| compound | symmetry | theory | calculated direct QP gap (G₀W₀+SOC) [eV] | calculated difference between the direct and fundamental band gaps (G0W0+SOC) [eV] |
|---|---|---|---|---|
| GaAl2Se3 | C2/m, #12 | G₀W₀@r2SCAN (with r2SCAN's spin-orbit coupling added) | 3.14 | 0.12 |
| Cs4Cd6S9 | P-1 | G₀W₀@r2SCAN (with r2SCAN's spin-orbit coupling added) | 3.51 | 0.13 |